First-principles data

orthorhombic Sc6Co5Al (Immm); DFT (r2SCAN); nearest neighbours (Sc–Co) 2.71 Å; nearest neighbours (Sc–Al) 2.85 Å